Computed values

r²SCAN run on C40 TaSi2 (P6422), interstitial H finished: E_bind (single H interstitial) = -1.01 eV, partial atomic volume of a single added H atom = 2.5 Å3, change in total cell magnetisation on addition of one hydrogen atom = 0.00 Bohr magnetons